Q: What does r2SCAN+rVV10 with HSE06 band edges give for trigonal SrMg2N2(10-11) grown on tetragonal Ba2OTe(001)?
A: The VBO (film − the substrate) is 1.00 eV and the CBO (film − the substrate) is 1.53 eV.

Task: estimate the r²SCAN result for the (10-17) surface of YScO2 (R-3m).
Answer: surface energy γ 1.18 J m⁻²

Q: What does PBEsol give for Y2PdRh (P4/mmm)?
A: The min. optical phonon freq. at Γ (imag. as negative) is 87.67 1/cm, the e-ph resistivity at 300 K (I ∥ ab) is 11.42 micro-ohm cm, the phonon-limited resistivity along the c axis at 300 K is 10.27 micro-ohm cm, the electron-phonon interaction constant lambda is 0.272 and the mean free path of electrons at 300 K is 11.15 nm.

Task: estimate the r²SCAN result for V3Ga2Al (Cmmm).
Answer: average Bader charge of V 0.54 e, average Bader charge of Ga -0.97 e and average Bader charge of Al 0.32 e

Task: estimate the HSE06+SOC result for LaP7 (P2_1/c).
Answer: intrinsic S at T = 900 K (DOS scattering model) -660 μV K⁻¹

Q: What does r²SCAN give for TaNbTi (Imma) (lattice parameters set to TaNbMn values)?
A: The N(E) within ~0.2 eV of EF is 1.287 states/eV per atom.

Q: What does r2SCAN+rVV10 give for SnB2TiO6 (R-3) (+1.6% biaxial strain in the (11-20) plane, other dimensions held)?
A: The strain energy per atom is 4.963 meV/atom and the mean in-plane stress σ∥ (positive = tensile) is 4.352 GPa.

Task: estimate the r²SCAN result for SrIrGa3Al (Pmma).
Answer: Sr 4d projected DOS at the Fermi level (states/eV per Sr atom) 0.20, Ir 5d projected DOS at the Fermi level (states/eV per Ir atom) 0.23, Ga 4s projected DOS at the Fermi level (states/eV per Ga atom) 0.019, Ga 4p projected DOS at the Fermi level (states/eV per Ga atom) 0.24 and Al 3p projected DOS at the Fermi level (states/eV per Al atom) 0.12

Q: What does HSEsol+SOC give for the (100) surface of CuSn4 (P4/nbm) (film 6.3 angstroms in thickness) (remark: doubtful)?
A: The work function Φ is 4.21 eV.

Task: estimate the HSE06+SOC result for CB electrons in MgS (R3m).
Answer: maximum power factor divided by relaxation time at 300 K 2.1 ×10¹⁰ W/(m K² s), maximum power factor divided by relaxation time at 600 K 5.8 ×10¹⁰ W/(m K² s) and maximum power factor divided by relaxation time at 900 K 11 ×10¹⁰ W/(m K² s)

Q: What does r2SCAN+rVV10 give for the (101) surface of Ag2CuAsSe4 (I-4) (outermost layer Se, subsurface Cu and, on the other side, outermost layer Ag, subsurface Se, Ag, Se and As)?
A: The average surface energy is 0.45 J m⁻² and the average isotropic surface stress (positive = tensile) is -0.3 N/m.

Q: What does SOGGA give for Co3Ir4 (I4/mmm)?
A: The N(E) within ~0.2 eV of EF is 1.156 states/eV per atom, the spin polarization near the Fermi level is -13.28 % and the largest single-site spin moment (m_max) is 1.506 μ_B.

Task: estimate the r2SCAN+U+rVV10 result for Fe2InI8 (Cm).
Answer: principal EFG component Vzz at the In site 4.02 ×10²¹ V/m², quadrupole asymmetry parameter for indium 0.29, In quadrupolar coupling magnitude 75.1 MHz and highest zero-field quadrupole resonance frequency of the In nuclei 12.4 MHz

Task: estimate the r2SCAN+rVV10 result for C2H4CdCl2N4 (P2_1/c).
Answer: valence-band hole effective mass at an angle of 14° to the reciprocal axis c* 6.5 m0, valence-band hole effective mass at an angle of 14° to a 10 m0 and effective hole mass parallel to b 12 m0

Task: estimate the r²SCAN result for SrLa2TiO6 (C2/m).
Answer: average volume per atom 14.6 A^3/atom

Q: What does PBEsol give for Ca3ZnO (Pm-3m) (-1% biaxial strain parallel to (110))?
A: The N(E) within ~0.2 eV of EF is 0.681 states/eV per atom, the strain energy per atom is 1.482 meV/atom and the mean in-plane stress σ∥ (positive = tensile) is -1.100 GPa.